Computed values

FeNa4O3 in Pmmn / r2SCAN meta-GGA / density 2.46 g/cm³ / cohesive energy 3.59 eV/atom [expt.: FeNa4O3 (Cc): density = 2.75 g/cm³ (single crystal)]
BeFeSi in I4mm / r2SCAN meta-GGA / density 5.40 g/cm³ / energy above competing phases 17 meV/atom / cohesive energy 4.63 eV/atom [expt.: BeFeSi (Γ): density = 5.13 g/cm³]
ClGeI in P3m1 / r2SCAN+rVV10 / density 4.32 g/cm³ / energy above competing phases 55 meV/atom / cohesive energy 2.86 eV/atom
Ge2LaLi in Pnma / DFT (PBE) / density 5.55 g/cm³ / energy above competing phases -56 meV/atom / cohesive energy 4.03 eV/atom / states at Fermi level 0.30 per eV per atom
CsMgFeTe3 in Cmcm / r2SCAN meta-GGA / density 4.71 g/cm³ / energy above competing phases 58 meV/atom / cohesive energy 3.07 eV/atom
BaMgSn in P4/nmm / r2SCAN+rVV10 / density 4.74 g/cm³ / cohesive energy 3.22 eV/atom / states at Fermi level 0.09 per eV per atom
BaGeLi2 in Pmmn / DFT (PBE) / density 3.67 g/cm³ / energy above competing phases -17 meV/atom / cohesive energy 2.62 eV/atom / states at Fermi level 0.12 per eV per atom
HgMoO4 (mercuric molybdate) in I-4 / r2SCAN meta-GGA / density 5.23 g/cm³ / energy above competing phases 146 meV/atom / cohesive energy 4.34 eV/atom
FeCl3 (iron(III) chloride) in C2/c / r2SCAN+U+rVV10 / density 2.81 g/cm³ [expt.: FeCl3 (molysite, R-3): density = 2.9 g/cm³ (measured specific gravity)]
Li2Tl2Sn7Se9 in Imm2 / r2SCAN+rVV10 / density 6.20 g/cm³ / energy above competing phases 46 meV/atom / cohesive energy 3.39 eV/atom / states at Fermi level 0.00 per eV per atom
Sr2SiO4 (distrontium silicate) in I4/mmm / DFT (PBE) / density 5.14 g/cm³ / energy above competing phases 236 meV/atom / cohesive energy 5.67 eV/atom [expt.: Sr2SiO4 (phase not stated): density = 4.5 g/cm³]
CrHMnO4 in P21 / r2SCAN+U / density 4.86 g/cm³ / energy above competing phases 30 meV/atom